Computed values

Cs2Cu(SeO3)2 [C2/m] by r2SCAN shifted to the HSE06 gap → direct absorption edge (α = 1 μm⁻¹) 3.03 eV, computed onset–gap separation (E_onset − E_gap) 0.00 eV, linear absorption coefficient (direct transitions, 589 nm) 0.00 per μm, η_max of an ideal 0.5 μm thick solar cell (direct transitions only) 2.9 %
Fe2IrCu [P4/mmm] by r2SCAN meta-GGA → computed fundamental gap including spin–orbit effects 0.00 eV
SnP2O7 [P-1], temperature: 600 K by r2SCAN meta-GGA → intragrain lattice thermal conductivity along a for a grain size of 100 nm 1.9 W/m-K, intragranular κ_lat along the b axis (grain size 100 nm) 1.8 W/m-K, lattice thermal conductivity along the c axis within a single 100 nm grain 1.6 W/m-K
PtGa2Al6 [Immm] by r2SCAN meta-GGA → ρλ figure of merit along the worst transport axis 26.8 ×10⁻¹⁶ Ω m²
ScNi4Bi [F-43m] by r2SCAN meta-GGA → crystal density 9.67 g cm⁻³
ZrSn3 [Cmcm] by r2SCAN meta-GGA → elastic tensor component C11 122 GPa, elastic tensor component C12 44.4 GPa, elastic tensor component C13 69.1 GPa, elastic tensor component C22 139 GPa, elastic tensor component C23 47.7 GPa, elastic tensor component C33 133 GPa
Sc2Se2S [C2/m], holes by HSE06 + SOC → 600 K Seebeck coefficient when doped to 1e+18 carriers per cubic centimeter 542 μV/K, 600 K Seebeck coefficient when doped to 1e+19 carriers per cubic centimeter 346 μV/K, 600 K Seebeck coefficient when doped to 1e+20 carriers per cubic centimeter 166 μV/K, 600 K Seebeck coefficient when doped to 1e+21 carriers per cubic centimeter 61 μV/K
La3GeS2 [P-3m1] by r2SCAN+D3(BJ)-ATM+SOC → cell volume per atom 27.3 Å³/atom
CsTl2NbS4 [I-42m] by r2SCAN+rVV10 → 3p orbital population per S atom (occupied states) 4.6, VBM-referenced center of mass of the occupied S 3p partial DOS -1.51 eV
Pd4Pt4Ag [I4/mmm] by r2SCAN meta-GGA → real part of the dielectric constant at a wavelength of 633 nm -19, imaginary part of the relative permittivity at 633 nm 19
monoclinic La2SiO5 (100) with a trigonal Sb2Te (0001) overlayer by r2SCAN+rVV10 → shortest interatomic distance across the interface 3.07 Å, dipole potential step across the interface 0.54 eV
MnFeAs [F-43m], Mg substituting for Mn, 1 in 8 by r2SCAN meta-GGA (remark: doubtful) → unit cell dimension a 5.663 Å, mean distance between the dopant and its 4 nearest neighbours 2.555 Å, relative variation of the volume per atom 4.132 %